DFT results

Hole carriers in MgHfN2 (Pnma, orthorhombic) was studied in r²SCAN + spin-orbit coupling, where its absolute Seebeck coefficient S(T = 300 K) at doping level N = 1e+18 cm⁻³ equals 435 μV K⁻¹, its absolute Seebeck coefficient S(T = 300 K) at doping level N = 1e+19 cm⁻³ equals 243 μV K⁻¹, its absolute Seebeck coefficient S(T = 300 K) at doping level N = 1e+20 cm⁻³ equals 87 μV K⁻¹ and its absolute Seebeck coefficient S(T = 300 K) at doping level N = 1e+21 cm⁻³ equals 24 μV K⁻¹. Within r²SCAN + spin-orbit coupling, n-type conduction in Sr3Ga3Ge2TaO14 (P321, trigonal) is found to have an absolute Seebeck coefficient S(T = 300 K) at doping level N = 1e+18 cm⁻³ of -397 μV K⁻¹, an absolute Seebeck coefficient S(T = 300 K) at doping level N = 1e+19 cm⁻³ of -207 μV K⁻¹ and an absolute Seebeck coefficient S(T = 300 K) at doping level N = 1e+20 cm⁻³ of -66 μV K⁻¹. Within HSE06 + spin-orbit coupling, n-type conduction in K2CuAs (Cmcm, orthorhombic) is found to have an absolute Seebeck coefficient S(T = 300 K) at doping level N = 1e+18 cm⁻³ of -407 μV K⁻¹, an absolute Seebeck coefficient S(T = 300 K) at doping level N = 1e+19 cm⁻³ of -218 μV K⁻¹, an absolute Seebeck coefficient S(T = 300 K) at doping level N = 1e+20 cm⁻³ of -85 μV K⁻¹ and an absolute Seebeck coefficient S(T = 300 K) at doping level N = 1e+21 cm⁻³ of -26 μV K⁻¹. Within r²SCAN + spin-orbit coupling, hole carriers in MgNi3B2 (P6422, hexagonal) (remark: The undoped crystal's own electrons and holes change the coefficient by 10 μV/K or more up to 10²¹ per cm³ at 300 K, up to 10²¹ at 600 K and up to 10²¹ at 900 K, and the second set's often at heavier doping and lower temperature too. Those values hang on the overlap, and on giving electrons and holes the same relaxation time. r2SCAN can close a real gap) is found to have an absolute Seebeck coefficient S(T = 300 K) at doping level N = 1e+18 cm⁻³ of 28 μV K⁻¹, an absolute Seebeck coefficient S(T = 300 K) at doping level N = 1e+19 cm⁻³ of 28 μV K⁻¹, an absolute Seebeck coefficient S(T = 300 K) at doping level N = 1e+20 cm⁻³ of 30 μV K⁻¹ and an absolute Seebeck coefficient S(T = 300 K) at doping level N = 1e+21 cm⁻³ of 42 μV K⁻¹.